First-principles data

Within r2SCAN+D3(BJ), In2GaS4 [P3m1] is found to have a volume of the conventional unit cell (Z = 1) of 166.8 Å³ and a volume per atom of 23.84 Å³. B₂NP [No. 160] was studied in r2SCAN, where its volume of the conventional unit cell (hexagonal axes, 12 atoms) equals 105.6 Å³ and its volume per atom equals 8.798 Å³. AlInN₂ [No. 12] was studied in PBEsol, where its unit cell volume (24 atoms) equals 255.0 Å³. magnesium monosulfide [No. 160] was studied in PBEsol, where its cell volume V (hexagonal axes, 24 atoms) equals 541.5 Å³.